compound	symmetry	functional	result
RbIn<sub>5</sub>Br<sub>6</sub>	C2/m	r2SCAN+rVV10	band centre from the valence band top (filled shells, Br 4p) -3.03 eV
GeSb<sub>2</sub>Te<sub>4</sub>	Pbam	r2SCAN+rVV10	band centre from the valence band top (filled shells, Sb 5p) -3.70 eV; electrons per atom (filled shells, Te 5s) 1.9; band centre from the valence band top (filled shells, Te 5s) -11.25 eV; electrons per atom (filled shells, Te 5p) 4.2; band centre from the valence band top (filled shells, Te 5p) -2.79 eV
Mg2Ga2Se4S	P-3m1	r2SCAN+rVV10	band centre from the valence band top (filled shells, S 3p) -2.48 eV
RbBiCl<sub>14</sub>	P1	r2SCAN+rVV10	band centre from the valence band top (filled shells, Cl 3p) -2.12 eV
CsCmS<sub>2</sub>	R-3m	r2SCAN+rVV10	band centre from the valence band top (filled shells, S 3p) -1.55 eV
Ra<sub>4</sub>PbTe<sub>5</sub>	I4/mmm	r2SCAN+rVV10	band centre from the valence band top (filled shells, Te 5p) -0.86 eV
RbLiCeCl<sub>6</sub>	P-31c	r2SCAN+rVV10	band centre from the valence band top (filled shells, Cl 3p) -0.86 eV
Ba<sub>2</sub>SnS<sub>5</sub>	P2<sub>1</sub>/c	r2SCAN+rVV10	band centre from the valence band top (filled shells, S 3p) -1.98 eV
Cs<sub>2</sub>LaInBr<sub>6</sub>	P2<sub>1</sub>/c	r2SCAN+rVV10	band centre from the valence band top (filled shells, In 5s) -2.27 eV; electrons per atom (filled shells, In 5p) 0.9; electrons per atom (filled shells, Br 4p) 5.5; band centre from the valence band top (filled shells, Br 4p) -2.24 eV
NaLiPaTe₃	Cmcm	r2SCAN+rVV10	band centre from the valence band top (filled shells, Te 5p) -2.37 eV
TlHg<sub>2</sub>InCl<sub>4</sub>	P1	r2SCAN+rVV10	band centre from the valence band top (filled shells, In 5s) -8.54 eV; electrons per atom (filled shells, In 5p) 1.3; electrons per atom (filled shells, Cl 3p) 5.4; band centre from the valence band top (filled shells, Cl 3p) -3.80 eV
TlLaI	R-3m	r2SCAN+rVV10	band centre from the valence band top (filled shells, La 4f) -1.84 eV; electrons per atom (filled shells, I 5p) 5.2; band centre from the valence band top (filled shells, I 5p) -3.99 eV